DFT results

Task: estimate the r2SCAN+U+rVV10 result for Cs2CaCoCl6 [Fm-3m].
Answer: formation energy -2.11 eV per atom

Task: estimate the r2SCAN result for Ca3Cu2O4Cl2 [I4/mmm] (at 300 K).
Answer: κ_ph 3.7 W/m-K, lattice thermal conductivity κ_pure of isotopically pure material 3.7 W/m-K, lattice thermal conductivity at a grain size of 100 nm 3.2 W/m-K, lattice heat diffusivity 1.5 mm²/s, isochoric heat capacity per unit volume 2.48 MJ/(m³ K) and C_v-weighted anharmonic phonon linewidth as % of frequency 3.6

Task: estimate the r2SCAN result for the (10-10) surface of Ba2Sr(CO3)3 [P63mc].
Answer: E_surf 0.63 J/m²

Q: What does r2SCAN with HSE06's opening give for SiO2(amorphous)/HfO2(largely crystalline) with a layer of PmO_x (remark: a learned potential made the glass; 4f levels left out)?
A: The calculated band gap E_g of the slab is 4.826 eV.